Formula & Space group & System & Functional & Remark & Result \\
\hline
Li2Cu2US4 & C2/m & - & DFT-r2SCAN & - & energy above the hull (EAH) 24 meV/atom; E_coh 4.33 eV per atom; mass per unit volume 5.00 g/cm³; energy of formation including the spin-orbit interaction -1.192 eV per atom \\
Tl2Hg3Te4 & C2/c & - & B3LYP & it relaxed far from the starting structure & lattice parameter a 13.992 angstrom; cell length b 7.419 angstrom; c 16.518 angstrom; interaxial angle β 109.23 degrees \\
Ti3Ta2Al2 & R-3m & - & DFT-r2SCAN & - & principal component of the electric field gradient at the tantalum site -2.79 ×10²¹ V/m²; electric field gradient asymmetry η at the tantalum nucleus 0.00; magnitude of the Ta quadrupole coupling constant 214 MHz; Ta NQR frequency ν_NQR (highest line) 45.9 MHz; principal component of the electric field gradient at the aluminum site 0.54 ×10²¹ V/m²; electric field gradient asymmetry η at the aluminum nucleus 0.00 \\
Ni4AgAl5 & P4/mmm & (101) surface, 11.3 Å film & DFT-PBEsol & - & electron work function 4.43 eV \\
NaPdInF6 & P-31c & - & DFT-r2SCAN & - & ⟨V_Bader⟩(Na) 8.5 Å^3; ⟨V_Bader⟩(Pd) 15.4 Å^3; ⟨V_Bader⟩(In) 11.4 Å^3; ⟨V_Bader⟩(F) 15.5 Å^3 \\
sinoite (Si2ON2) & - & - & a fit to the RPA's screening (on r2SCAN's bands) & - & range-separation parameter 1.39 Å⁻¹ \\
cubic Laves phase LaAl2 & Fd-3m & - & DFT-r2SCAN & - & electronic DOS at the Fermi energy 0.62 per eV per atom \\
SrMn2F6 & C2/m & - & r2SCAN+U & - & mean Sr on-site force constant 120 N/m; mean Mn on-site force constant 174 N/m; mean F on-site force constant 87 N/m \\
VW2Al & Ama2 & - & DFT-r2SCAN & - & heat of formation -0.16 eV per atom \\
IrF4 & Fdd2 & at 2.5 GPa & DFT-r2SCAN & - & maximum site-projected spin moment 0.696 μ_B \\
CaAl2Si2O8 & P-1 & - & DFT-HSE06 & - & theoretical direct gap Eg^dir 6.74 eV; theoretical fundamental gap including spin–orbit effects 6.64 eV \\
NaMn2CrCl8 & P2/m & - & r2SCAN+U shifted to the HSE06 gap & - & real part of the refractive index for E ∥ b at 589 nm 1.97; refractive index at 589 nm in a direction 24° from the a axis 2.02; n(589 nm) at 23° from c 2.04 \\